When interstitial H in CaPb2Bi2 (R-3m) is calculated with r2SCAN, the change in the cell's net magnetic moment due to a single hydrogen interstitial is 0.00 Bohr magnetons.